r²SCAN+U predicts that A-site-ordered perovskite YCu3Co4O12 (calculated at 600 K) has an isotopically pure lattice thermal conductivity of 9.4 W/(m·K), an isochoric heat capacity per unit volume of 4.21 MJ/(m³ K), a heat-capacity-weighted anharmonic phonon linewidth as a percentage of frequency of 3.9 and a cubic-to-harmonic force ratio in percent at classical thermal displacements of 18.